Computed values

- CoNiZnAl in P4mm, #99: r²SCAN width of hyperbolic range 0.00 eV, mean interband ε2 from 800 to 2500 nm 31
- Ti₂Pt₂AlSb in I4̄2d, #122: r²SCAN field gradient Vzz (Ti) -2.27 ×10²¹ V/m², field gradient's asymmetry (Ti) 0.94, quadrupole coupling size (Ti) 13.6 MHz, highest NQR line (Ti) 2.64 MHz, field gradient Vzz (Al) -0.191 ×10²¹ V/m², field gradient's asymmetry (Al) 0.00